r2SCAN gives TiVWCo<sub>9</sub> (R3m, #160) a Ti spin moment magnitude (with SOC) of 0.51 μ_B, a V spin moment magnitude (with SOC) of 1.13 μ_B, a W spin moment magnitude (with SOC) of 0.34 μ_B and a total spin moment (SOC included) of 5.79 μB per formula unit. r2SCAN with HSE06 band edges gives Te on Sc's site in Sc6TeO12 (R-3) (remark: further charges may be stable) an emission FWHM at 300 K for electron capture in charge state +3 of 0.77 eV. r2SCAN+rVV10 gives C<sub>10</sub>H<sub>14</sub>N<sub>8</sub>O<sub>4</sub>S<sub>2</sub> (P2<sub>1</sub>/c, #14) a calculated minimum direct band gap of 3.99 eV. PBEsol predicts that HfVSe4 (P2/m) has a density of states within about 0.2 eV of the Fermi energy of 0.487 states/eV per atom, a spin polarization near the Fermi level of 75.36 % and a max. atomic spin moment m<sub>s</sub> of 1.529 μ_B. HSE06 predicts that CuSeO<sub>4</sub>·5H<sub>2</sub>O (P-1, #2) has a calculated minimum direct band gap of 4.66 eV. r2SCAN with spin–orbit coupling predicts that Fr<sub>2</sub>RbVF<sub>6</sub> (R-3m, #166) has a spin contribution to the magnetization of 0.12 T. r2SCAN predicts that NaTl<sub>2</sub>IrO<sub>6</sub> (R3, #146) has an Ir spin moment magnitude (with SOC) of 0.75 μ_B and a total spin moment (SOC included) of 1.81 μB per formula unit. r2SCAN predicts that Cu<sub>2</sub>MgSiTeSe<sub>3</sub> (Cm, #8) has a shear modulus μ of 25.2 GPa, a Young's modulus of elasticity of 66.4 GPa, a transverse contraction ratio of 0.32, a density ρ of 4.85 g cm⁻³, a hydrostatic bulk modulus of 61.7 GPa and an elastic anisotropy (universal index) of 0.82. r2SCAN gives YAgGa<sub>6</sub> (P4/mmm, #123) a spectral extent of optical hyperbolicity of 0.00 eV and a mean imaginary dielectric constant ε₂ due to interband transitions at wavelengths of 800 to 2500 nm of 61. r2SCAN predicts that a silicon-for-phosphorus substitution (next to 3 Ga and 1 In) in InGa<sub>2</sub>P<sub>3</sub> (P2, #3) (substitution level 1/12) has a unit-cell parameter a of 5.586 angstrom, a length of lattice vector b of 5.612 angstrom, a unit-cell parameter c of 8.924 angstrom, an average distance from the impurity site to the 4 nearest atoms of 2.436 angstrom and a volume change per atom of 0.660 %. r2SCAN predicts that Y<sub>5</sub>Zr (Cm, #8) has a ρλ along the worst axis of 58.7 ×10⁻¹⁶ Ω m². r2SCAN predicts that Cs<sub>6</sub>VF<sub>12</sub> (R-3, #148) (remark: the magnetic order is undecided) has a magnetic moment of 0.05 μB per atom.